DFT results

Calculations on Br$_{4}$GdH$_{2}$Sc (P$\bar{6}$m2) with r²SCAN+rVV10 yield a total magnetic moment of 0.00 μB per formula unit.